Simulation summary

Calculations on a 1 µm layer of doped (1 × 10¹⁵/cm³) AlP with VASP (mBJ) yield a breakdown voltage (BV) of 67.8 V and an electron ionisation threshold energy of 3.83 eV.

Calculations on 20 µm of hexagonal (2H) carbon with a dopant density of 4×10¹⁵ cm⁻³ with VASP (mBJ) yield a breakdown voltage (BV) of 3790 V, an electric field for an electron ionisation coefficient of 10⁴ cm⁻¹ of 6.21 MV/cm and a hole impact ionization threshold energy of 7.21 eV.